| Formula | Symmetry | Functional | Remark | Result |
|---|---|---|---|---|
| HfGe | Pnma, No. 62 | r²SCAN+rVV10 | - | unit cell volume (8 atoms) 143.8 Å³; volume per atom 17.98 Å³ |
| CeMn₂GaO₆ | R3 | r²SCAN+U | - | volume of the conventional unit cell (hexagonal axes) 340.8 Å³; number of atoms in the cell 30 |
| BaSrO$_2$ | Cmmm, No. 65 | HSE06 | doubtful: two programs disagree under PBEsol | volume of the unit cell 398.4 Å³; number of formula units Z 4 |
| Zr$_2$CO | R$\bar{3}$m, No. 166 | PBEsol | - | unit cell volume (hexagonal axes) 148.0 Å³; number of formula units Z 3 |
| RbK₄AuSb₂ | R3̄m | MACE-MPA-0+D3(BJ) (machine-learned potential) | - | volume of the conventional unit cell (hexagonal axes) 853.3 Å³; number of atoms in the cell 24 |
| Ti$_3$Cu$_2$AgS$_8$ | R$\bar{3}$m, No. 166 | N12 | - | unit cell volume (hexagonal axes, Z = 3) 740.2 Å³ |
| MgAg$_2$SiSe$_4$ | I$\bar{4}$, No. 82 | r²SCAN+rVV10 | - | unit cell volume 396.0 Å³; number of formula units Z 2 |
| AcCuSeO$_6$ | P312, No. 149 | HSE06 | - | unit cell volume (9 atoms) 115.8 Å³ |